Formula; Space group; Theory; Result
hcp cadmium; -; MACE-MPA-0 (machine-learned potential); "unit-cell volume 45.99 Å³; number of atoms in the cell 2; volume per atom 23.00 Å³"
YP (yttrium phosphide); Fm-3m; AM05; cell volume (Z = 4) 176.2 Å³
β-silver orthovanadate; -; DFT-r2SCAN; "cell volume (16 atoms) 243.0 Å³; volume per atom 15.19 Å³"
WTi; Fd-3m; DFT (LDA); volume of the conventional unit cell (16 atoms) 244.2 Å³
Sr2Rh3Pt; R-3m; DFT-r2SCAN; "cell volume (hexagonal axes) 344.5 Å³; number of formula units Z 3"
Tl2TeBr6; Fm-3m; r²SCAN+rVV10; "unit-cell volume 1170 Å³; number of atoms in the cell 36"
Cd3WN4; Pmn21; PET-OMat-S (machine-learned potential); unit cell volume (Z = 2) 253.6 Å³
Ta4W; I4/m; DFT-PBEsol; unit cell volume (Z = 2) 172.2 Å³
SrPd2Al2; I4/mmm; DFT-r2SCAN; cell volume V (10 atoms) 201.9 Å³
RbAcTiO4; P212121; DFT-r2SCAN; unit cell volume (Z = 4) 469.3 Å³
Cd(OH)2·H2O; P21/m; r²SCAN+rVV10; "unit cell volume 139.4 Å³; number of formula units Z 2"
CaMgZn; I4mm; DFT-r2SCAN; cell volume (6 atoms) 143.8 Å³
In2AlGaSe4; I-42m; HISS; "unit-cell volume 414.8 Å³; number of formula units Z 2"
Zr4NO; Cmmm; DFT-r2SCAN; "cell volume 192.9 Å³; number of atoms in the cell 12"
Pd5Sn; C2/m; HISS; unit cell volume (Z = 2) 185.9 Å³
VIr; Pm-3m; DFT-PBEsol; "volume of the unit cell (2 atoms) 27.53 Å³; volume per atom 13.76 Å³"
ScHfRuZn; P4mm; DFT-r2SCAN; "volume of the conventional unit cell 70.00 Å³; number of formula units Z 1"
Pd8CuAg5Hg2; P4/mmm; DFT-r2SCAN; "unit cell volume 257.6 Å³; number of atoms in the cell 16"
Hg2SnGeSb4; I-4; DFT-r2SCAN; "unit cell volume 531.5 Å³; number of formula units Z 2"
K3Cu3PN; R3m; HSEsol; "cell volume (hexagonal axes) 502.1 Å³; number of atoms in the cell 24; volume per atom 20.92 Å³"
TiCu5; Cmmm; r²SCAN+SOC; "unit cell volume 148.2 Å³; number of formula units Z 2"
Cd2HgZnS4; P3m1; DFT-PBE; "cell volume 198.4 Å³; number of formula units Z 1"
AgCuSi; F-43m; SCAN+rVV10; volume of the conventional unit cell (Z = 4) 186.1 Å³
In4SbAsP2; P-42m; PBE+D3(BJ); "unit cell volume 230.5 Å³; number of formula units Z 1"